Within r²SCAN+rVV10 with HSE06 band edges, a Hᵢ center in monoclinic As₂Te₃ (in the growth environment that most promotes this defect) is found to have a charge-state -1 formation energy (EF at the VB maximum) of 2.15 eV.